Simulation summary

With r2SCAN, we obtain for hexagonal Ba-Pt-Au compound BaPtAu4 (No. 187) a unit cell volume of 129.1 Å³ and a number of formula units Z of 1.

With r2SCAN, we obtain for tetragonal Mg3BN3 (No. 123) a unit cell volume (7 atoms) of 74.65 Å³.

With r2SCAN, we obtain for orthorhombic CsRb2AuF4 (cesium rubidium gold fluoride) (No. 44) a volume of the conventional unit cell of 351.8 Å³ and a number of atoms in the cell of 16.

With PBEsol, we obtain for Hg5Se2Te3 (I-4m2) a volume of the unit cell of 646.7 Å³ and a number of formula units Z of 2.

Calculations on rhombohedral HfNbCN (No. 160) with PBE yield a unit cell volume (hexagonal axes) of 138.7 Å³ and a number of formula units Z of 3.

Calculations on rhombohedral CaMn4O5 (calcium manganese oxide) (No. 166) with r2SCAN+U yield a cell volume (hexagonal axes) of 344.1 Å³ and a number of atoms in the cell of 30.

With PBEsol, we obtain for monoclinic Hf2ZrGeO8 (No. 10) a unit cell volume of 140.7 Å³ and a number of formula units Z of 1.

Calculations on SrCu2S2 (I41/amd) with r2SCAN yield a conventional cell volume of 442.0 Å³ and a number of atoms in the cell of 20.

With r2SCAN, we obtain for monoclinic Fe3Ni3B2 (iron nickel boride) (No. 4) a cell volume V of 153.9 Å³ and a number of atoms in the cell of 16.

Calculations on trigonal Ba2TiNbS6 (barium titanium niobium sulfide) (No. 164) with r2SCAN+rVV10 yield a conventional cell volume (Z = 1) of 230.2 Å³ and a volume per atom of 23.02 Å³.

With r2SCAN+U+rVV10, we obtain for CsLiMg3Co8Si16O40F8 (C2/m) a unit cell volume of 1959 Å³, a number of atoms in the cell of 154 and a volume per atom of 12.72 Å³.

With r2SCAN, we obtain for hexagonal Ti-Cu-Al compound TiCu2Al (No. 194) a unit cell volume of 111.0 Å³ and a number of formula units Z of 2.

Calculations on monoclinic Ta-Nb-Mo-Al compound TaNb5Mo6Al4 (No. 5) with PBE yield a unit-cell volume of 524.3 Å³, a number of formula units Z of 2 and a volume per atom of 16.38 Å³.

Calculations on hexagonal CuCN (No. 183) with r2SCAN yield a volume of the conventional unit cell (Z = 1) of 47.28 Å³ and a volume per atom of 15.76 Å³.

Calculations on wurtzite SiGe with GFN1-xTB (tight binding) yield a unit cell volume of 92.63 Å³ and a number of atoms in the cell of 4.

Calculations on rock salt PbS with LDA yield a volume of the unit cell (8 atoms) of 198.8 Å³.